compound, symmetry, method, result
Sc3ZnAl2, "P4/mmm, tetragonal", r²SCAN, energy above hull 0.0 meV/atom; cohesive energy 3.92 eV/atom; states at Fermi level 0.50 per eV per atom; unenhanced Sommerfeld coefficient 7.02 mJ/(mol K²); density 3.71 g/cm³
SrIn, "Pmma, orthorhombic", r²SCAN, energy above hull 21 meV/atom; cohesive energy 2.64 eV/atom; states at Fermi level 0.45 per eV per atom; unenhanced Sommerfeld coefficient 2.10 mJ/(mol K²); density 5.09 g/cm³
Sc5Hf, Amm2, r²SCAN, energy above hull 32 meV/atom; cohesive energy 4.39 eV/atom; states at Fermi level 1.10 per eV per atom; unenhanced Sommerfeld coefficient 15.48 mJ/(mol K²); density 4.59 g/cm³; formation energy with spin-orbit coupling 0.029 eV/atom
Ag2IrF8, "C2/m, monoclinic", r2SCAN+rVV10, energy above hull 42 meV/atom; cohesive energy 3.41 eV/atom; states at Fermi level 0.44 per eV per atom; unenhanced Sommerfeld coefficient 11.6 mJ/(mol K²); density 6.04 g/cm³; formation energy with spin-orbit coupling -1.508 eV/atom
MgPd6In5, "Cmmm, orthorhombic", r²SCAN, energy above hull 1 meV/atom; cohesive energy 3.81 eV/atom; states at Fermi level 0.31 per eV per atom; unenhanced Sommerfeld coefficient 8.8 mJ/(mol K²); density 9.97 g/cm³
La5Al2Sn, "I4/mcm, tetragonal", r²SCAN, energy above hull 5 meV/atom; cohesive energy 4.28 eV/atom; states at Fermi level 0.75 per eV per atom; unenhanced Sommerfeld coefficient 14.24 mJ/(mol K²); density 5.63 g/cm³; formation energy with spin-orbit coupling -0.516 eV/atom
Ta2NbSe4S2, "P3m1, trigonal", r2SCAN+rVV10, energy above hull 37 meV/atom; cohesive energy 5.51 eV/atom; states at Fermi level 0.46 per eV per atom; unenhanced Sommerfeld coefficient 9.81 mJ/(mol K²); density 6.98 g/cm³; formation energy with spin-orbit coupling -1.017 eV/atom
CrMnRhGe, "F-43m, cubic", r²SCAN, energy above hull 50 meV/atom; cohesive energy 4.36 eV/atom; states at Fermi level 0.42 per eV per atom; unenhanced Sommerfeld coefficient 4.00 mJ/(mol K²); density 8.56 g/cm³
CaNpRh5P2, "P4/mmm, tetragonal", r²SCAN, energy above hull 0.0 meV/atom; cohesive energy 5.45 eV/atom; states at Fermi level 0.41 per eV per atom; unenhanced Sommerfeld coefficient 8.55 mJ/(mol K²); density 9.78 g/cm³; formation energy with spin-orbit coupling -0.963 eV/atom
Ca2Pd3CuSb4, "P-4m2, tetragonal", r²SCAN, energy above hull 43 meV/atom; cohesive energy 3.72 eV/atom; states at Fermi level 0.35 per eV per atom; unenhanced Sommerfeld coefficient 8.1 mJ/(mol K²); density 7.05 g/cm³; formation energy with spin-orbit coupling -0.665 eV/atom
Ba4FeOs2O12, "R-3m, rhombohedral", r²SCAN, energy above hull 0.0 meV/atom; cohesive energy 5.51 eV/atom; states at Fermi level 0.39 per eV per atom; unenhanced Sommerfeld coefficient 17.7 mJ/(mol K²); density 7.57 g/cm³; formation energy with spin-orbit coupling -2.186 eV/atom
Ba2CuAgP2, P-6m2, r2SCAN+rVV10, energy above hull 26 meV/atom; cohesive energy 4.01 eV/atom; states at Fermi level 0.03 per eV per atom; unenhanced Sommerfeld coefficient 0.48 mJ/(mol K²); density 5.74 g/cm³
La3IrGa3, "C2/m, monoclinic", r²SCAN, energy above hull 55 meV/atom; cohesive energy 4.66 eV/atom; states at Fermi level 0.79 per eV per atom; unenhanced Sommerfeld coefficient 13.09 mJ/(mol K²); density 7.71 g/cm³; formation energy with spin-orbit coupling -0.741 eV/atom
FeRuRh4, "Pmmm, orthorhombic", r²SCAN, energy above hull 78 meV/atom; cohesive energy 5.46 eV/atom; states at Fermi level 1.04 per eV per atom; unenhanced Sommerfeld coefficient 14.70 mJ/(mol K²); density 11.65 g/cm³
HfTaB4, P6/mmm, r²SCAN, energy above hull 21 meV/atom; cohesive energy 7.40 eV/atom; states at Fermi level 0.20 per eV per atom; unenhanced Sommerfeld coefficient 2.88 mJ/(mol K²); density 11.78 g/cm³; formation energy with spin-orbit coupling -0.883 eV/atom
CaFe2Ga9, "P6/mmm, hexagonal", r²SCAN, energy above hull 55 meV/atom; cohesive energy 3.26 eV/atom; states at Fermi level 0.16 per eV per atom; unenhanced Sommerfeld coefficient 4.4 mJ/(mol K²); density 6.42 g/cm³
Li4Ag4Au, I4/mmm, r²SCAN, energy above hull 8 meV/atom; cohesive energy 2.60 eV/atom; states at Fermi level 0.20 per eV per atom; unenhanced Sommerfeld coefficient 4.32 mJ/(mol K²); density 7.56 g/cm³; formation energy with spin-orbit coupling -0.244 eV/atom
VMo2Pd8, "C2/m, monoclinic", r²SCAN, energy above hull 34 meV/atom; cohesive energy 4.55 eV/atom; states at Fermi level 0.79 per eV per atom; unenhanced Sommerfeld coefficient 20.6 mJ/(mol K²); density 11.14 g/cm³
LaNbSn, P4/nmm, r²SCAN, energy above hull 145 meV/atom; cohesive energy 5.01 eV/atom; states at Fermi level 0.44 per eV per atom; unenhanced Sommerfeld coefficient 3.12 mJ/(mol K²); density 7.25 g/cm³; formation energy with spin-orbit coupling -0.477 eV/atom
YZrSi2, Amm2, r²SCAN, energy above hull 67 meV/atom; cohesive energy 5.66 eV/atom; states at Fermi level 0.38 per eV per atom; unenhanced Sommerfeld coefficient 3.60 mJ/(mol K²); density 5.02 g/cm³
BaCaPd8B2, "P6/mmm, hexagonal", r²SCAN, energy above hull 0.0 meV/atom; cohesive energy 4.67 eV/atom; states at Fermi level 0.31 per eV per atom; unenhanced Sommerfeld coefficient 8.6 mJ/(mol K²); density 8.73 g/cm³
AgV4S8, "Pm, monoclinic", r2SCAN+rVV10, energy above hull 21 meV/atom; cohesive energy 4.63 eV/atom; states at Fermi level 0.16 per eV per atom; unenhanced Sommerfeld coefficient 4.9 mJ/(mol K²); density 4.09 g/cm³
HfTi5C3, "C2/m, monoclinic", r²SCAN, energy above hull 55 meV/atom; cohesive energy 6.55 eV/atom; states at Fermi level 0.60 per eV per atom; unenhanced Sommerfeld coefficient 12.78 mJ/(mol K²); density 6.11 g/cm³; formation energy with spin-orbit coupling -0.704 eV/atom
La2NiN3, Immm, r²SCAN, energy above hull 23 meV/atom; cohesive energy 5.50 eV/atom; states at Fermi level 0.23 per eV per atom; unenhanced Sommerfeld coefficient 3.30 mJ/(mol K²); density 7.12 g/cm³
La3RhIn2Al3, "P-62m, hexagonal", r²SCAN, energy above hull 76 meV/atom; cohesive energy 4.31 eV/atom; states at Fermi level 0.60 per eV per atom; unenhanced Sommerfeld coefficient 12.78 mJ/(mol K²); density 6.18 g/cm³
Ce2MgSi2, "P4/mbm, tetragonal", r²SCAN, energy above hull 0.0 meV/atom; cohesive energy 4.47 eV/atom; states at Fermi level 0.64 per eV per atom; unenhanced Sommerfeld coefficient 7.55 mJ/(mol K²); density 4.99 g/cm³
ScNi5Al4, "P4/mmm, tetragonal", r²SCAN, energy above hull 32 meV/atom; cohesive energy 4.79 eV/atom; states at Fermi level 0.53 per eV per atom; unenhanced Sommerfeld coefficient 12.5 mJ/(mol K²); density 5.95 g/cm³
BiSn3S6, P21/m, r2SCAN+rVV10, energy above hull 67 meV/atom; cohesive energy 3.58 eV/atom; states at Fermi level 0.23 per eV per atom; unenhanced Sommerfeld coefficient 5.4 mJ/(mol K²); density 5.14 g/cm³; formation energy with spin-orbit coupling -0.401 eV/atom
BaIrSn, "C2/m, monoclinic", r²SCAN, energy above hull 21 meV/atom; cohesive energy 4.70 eV/atom; states at Fermi level 0.41 per eV per atom; unenhanced Sommerfeld coefficient 2.91 mJ/(mol K²); density 8.63 g/cm³; formation energy with spin-orbit coupling -0.555 eV/atom
La2CuGa3Al4, "P-4m2, tetragonal", r²SCAN, energy above hull 36 meV/atom; cohesive energy 4.00 eV/atom; states at Fermi level 0.23 per eV per atom; unenhanced Sommerfeld coefficient 5.5 mJ/(mol K²); density 5.51 g/cm³
YScZr2N4, Imma, r²SCAN, energy above hull 28 meV/atom; cohesive energy 6.85 eV/atom; states at Fermi level 0.24 per eV per atom; unenhanced Sommerfeld coefficient 4.48 mJ/(mol K²); density 6.20 g/cm³
La6RhIrPt2, "R3, rhombohedral", r²SCAN, energy above hull 46 meV/atom; cohesive energy 5.61 eV/atom; states at Fermi level 0.73 per eV per atom; unenhanced Sommerfeld coefficient 17.3 mJ/(mol K²); density 8.12 g/cm³; formation energy with spin-orbit coupling -0.829 eV/atom